amorphous Ta2O5, Si on Ta's site, mean over sites
functional: r²SCAN
remark: the same calculation in HSE06 failed its lab check; a learned potential made the glass
charge-state transition level (0/1-) referenced to the VBM: 0.52 eV
charge-state transition level (1-/2-) referenced to the VBM: 3.81 eV
charge-state transition level (2-/3-) referenced to the VBM: 4.00 eV
charge-state transition level (1-/3-) referenced to the VBM: 3.91 eV

Tl2TeO3 (P21/c), O vacancy, site 4e at 0.41 0.7 0.3
functional: DD-RSH-CAM
remark: further charges may be stable
charge-state transition level (2+/0) referenced to the VBM: 2.00 eV
charge-state transition level (2+/0) under the CBM: 1.54 eV